First-principles data

In the lab, SiC (P63mc) shows a thermal conductivity of 4.9 W/(cm K), or 490 W/(m K) (6H, 293 K, doping 1e17 cm-3), a thermal conductivity of 4.9 W/(cm K) (6H, in the basal plane, 298 K) and a thermal conductivity of 273 W/(m K) (6H, single crystal, along c, 300 K, semi-insulating). PBEsol predicts that 6H-SiC [P63mc] has a lowest zone-centre optic mode frequency (negative when imaginary) of 139.7 cm^-1, a κl,avg (300 K) of 358.5 W/m·K, a 300 K lattice thermal conductivity (LTC) transverse to the c axis of 408.3 W/m·K, a c-axis lattice thermal conductivity at 300 K of 258.8 W/m·K and a mean phonon thermal conductivity κph at 300 K, excluding phonon-isotope scattering of 404.7 W/m·K.
r2SCAN predicts that orthorhombic BaSrHf2O6 [Pmc21] has an atomic volume of 14.2 Å^3/atom.
r2SCAN predicts that orthorhombic RhAsS [Pca21] has a total (electronic + ionic) dielectric constant of 19.6.
r2SCAN gives CaAl2Se4 [Imma] a magnetic moment of 0.00 μB/atom.
r2SCAN with independent particles and HSE06's gap, at 589 nm gives Li2CuTaS4 [P-42m] a Δn at 589 nm (for hν < direct Eg) of 0.201 and a sub-direct-gap refractive index n(589 nm) of 2.14.
HSE06 gives antifluorite K2Se [Fm-3m] (P = 1 GPa) a calculated energy gap of 3.11 eV.
r2SCAN predicts that orthorhombic NdRe4Si2 [Cmmm] has an atomic volume of 17.1 Å^3/atom.
LAK gives ZrNiSn half-Heusler a hole effective mass (harmonic mean over directions) of 0.575 m0.
r2SCAN+rVV10 gives orthorhombic BiMg2O2(PO4) [Cmcm] a heat of formation of -2.54 eV/atom.
r2SCAN gives monoclinic Ba2LaNbO6 [P21/c] a heat of formation of -3.30 eV/atom.
PBE+D4 gives hcp Cd [P63/mmc] (P = 2 GPa) a lowest zone-centre optic mode frequency (negative when imaginary) of 46.43 cm^-1.
In experiments on unstrained YC2 (CaC2 type (C11a), body-centred tetragonal, I4/mmm), the band gap is 0 eV (a metal, no gap). PBE predicts that CaC2-type YC2 (+2.25% [001]/[100] shear strain) has a calculated energy gap of 0.00 eV.